Calculated properties

Ba₅Ca [P4/mmm] was studied in r2SCAN, where its spin polarisation of the current equals 25 %. Within r²SCAN+U, CsHg₂Np₃Cl₁₂ [C2/m] is found to have a spin polarisation of the current of 100 %.